NdAc3Be4O10 (10-1) surface [P1]
functional: r²SCAN
remark: perhaps lowered by a distortion
surface energy σ: 1.4 J/m2

Hf3Cu4Si2 [P-62m], (11-20) surface
functional: r²SCAN
surface energy σ: 2.2 J/m2